[r2SCAN] Al3C2 in P-3m1, #164: unit cell volume (10 atoms) = 121.3 Å³
[PET-MAD-S 1.6 (machine-learned potential)] Sc4Se3STe2 in C2, #5: unit cell volume (20 atoms) = 533.1 Å³, volume per atom = 26.66 Å³
[r2SCAN] ScTi3N5 in Cm, #8: unit cell volume (Z = 2) = 196.0 Å³
[PBE] ScFeSi in Pnma, #62: unit cell volume (Z = 4) = 176.4 Å³
[HSE06] Li5TiAs3 in P2_1/c, #14: unit cell volume = 662.8 Å³, number of formula units Z = 4
[r²SCAN+SOC] YLu3Al4 in Im-3m: unit cell volume = 348.1 Å³, number of formula units Z = 2
[MS-B86bl] AgAu in R-3m, #166: unit cell volume (hexagonal axes, Z = 3) = 102.4 Å³
[r²SCANh] BaGa2SiSe6 in P1: unit cell volume (10 atoms) = 268.5 Å³, volume per atom = 26.85 Å³
[r²SCAN+rVV10] LiScTeSe in P3m1: unit cell volume (4 atoms) = 100.9 Å³
[GFN1-xTB (tight binding)] GaAs: unit cell volume = 192.6 Å³, number of formula units Z = 4
[SCAN+rVV10] ScSnTe3 in P-31m, #162: unit cell volume = 335.0 Å³, number of formula units Z = 2, volume per atom = 33.50 Å³
[LDA] AgCuIn2Te4 in I-42m, #121: unit cell volume = 485.6 Å³, number of atoms in the cell = 16
[HSE06] Be2SnPbAs4 in I-4: unit cell volume (Z = 2) = 360.7 Å³
[r2SCAN] Cu2PtRuO5 in Cmmm, #65: unit cell volume = 414.4 Å³, number of atoms in the cell = 36, volume per atom = 11.51 Å³
[PET-OMAD-S+D3(BJ) (machine-learned potential)] Sc6InN7 in R-3m, #166: unit cell volume (hexagonal axes, 42 atoms) = 464.4 Å³
[r2SCAN] MgCr5TeSe7 in R3m, #160: unit cell volume (hexagonal axes, 42 atoms) = 935.7 Å³
[HSE06] Al3NiPt in P3m1, #156: unit cell volume (Z = 1) = 73.92 Å³
[r²SCANh] Cs4Na2PAs in P-6m2, #187: unit cell volume = 318.7 Å³, number of formula units Z = 1, volume per atom = 39.84 Å³
[r2SCAN] K8MnGa4Al3O16(OH)4 in P1, #1: unit cell volume = 595.2 Å³, number of atoms in the cell = 40, volume per atom = 14.88 Å³
[PET-MAD-S 1.6 (machine-learned potential)] GaSc3N4 in Pmm2, #25: unit cell volume = 102.2 Å³, number of formula units Z = 1
[r2SCAN] Pd5PtAl6 in Immm: unit cell volume (24 atoms) = 341.5 Å³
[r2SCAN] spinel CdCr2Se4 in Fd-3m: unit cell volume = 1263 Å³, number of atoms in the cell = 56
[r²SCAN+U] Co4U2O9 in P3c1: unit cell volume (30 atoms) = 365.4 Å³
[HISS] Sr2Ca2Mg2AsP3 in Cm, #8: unit cell volume (20 atoms) = 503.8 Å³, volume per atom = 25.19 Å³